[r2SCAN meta-GGA] PbCd2ZnF8 (P2/m): electron band mass = 0.93 m_0
[DFT (PBEsol)] Zn4S2SeTe (P3m1) (remark: doubtful: the gap is so narrow that the bands may be inverted): electron band mass = 0.11 m_0
[BEEF-vdW] Na2HgCl4 (sodium tetrachloromercurate) (Cmmm): electron band mass = 0.56 m_0
[r2SCAN meta-GGA] CsRb2BO3 (Pmmn): electron band mass = 0.47 m_0
[r2SCAN+rVV10] Pb2Sn6Se7S (Cm), +2% biaxial strain in the (010) plane, other dimensions held: electron band mass = 0.21 m_0
[r2SCAN+rVV10] Rb5NaO2Se (P4/mmm): electron band mass = 0.48 m_0
[DFT-LDA] InGaSSe, sheet, +1.5% biaxial strain in its plane: electron band mass = 0.32 m_0
[r2SCAN+rVV10] C30H24CoN4O14 (P-1): electron band mass = 2.10 m_0
[mTASK] Ca3Al2Te6 (R3): electron band mass = 0.58 m_0
[TASK] CaIn2Te4 (I422), -3% biaxial strain in the (001) plane: electron band mass = 0.26 m_0
[r2SCAN meta-GGA] CsSb2O4(PO4) (C2/m): electron band mass = 0.45 m_0
[GAM] Pb2CdS2Se (P1): electron band mass = 0.28 m_0